DFT results

hexagonal ScCo$_6$P$_4$ (P$\bar{6}$m2) by r²SCAN → hull distance 22 meV per atom, cohesive energy (E$_{coh}$) 4.89 eV/atom, density of states at the Fermi level 0.07 per eV per atom, bare electronic specific heat coefficient γ 1.8 mJ/(mol K²), mass density 6.99 g cm⁻³
trigonal Ca$_2$AuZn$_6$ (P$\bar{3}$m1) by r²SCAN → hull distance 57 meV per atom, cohesive energy (E$_{coh}$) 2.16 eV/atom, density of states at the Fermi level 0.48 per eV per atom, bare electronic specific heat coefficient γ 10.08 mJ/(mol K²), mass density 6.72 g cm⁻³, heat of formation with spin-orbit effects included -0.345 eV/atom
tetragonal Ca$_2$Pd$_4$GeSb$_3$ (P$\bar{4}$m2) by r²SCAN → hull distance 45 meV per atom, cohesive energy (E$_{coh}$) 3.94 eV/atom, density of states at the Fermi level 0.50 per eV per atom, bare electronic specific heat coefficient γ 11.8 mJ/(mol K²), mass density 7.24 g cm⁻³, heat of formation with spin-orbit effects included -0.730 eV/atom
monoclinic ZrTi$_3$Nb (C2/m) by r²SCAN → hull distance 97 meV per atom, cohesive energy (E$_{coh}$) 5.14 eV/atom, density of states at the Fermi level 1.34 per eV per atom, bare electronic specific heat coefficient γ 15.80 mJ/(mol K²), mass density 5.81 g cm⁻³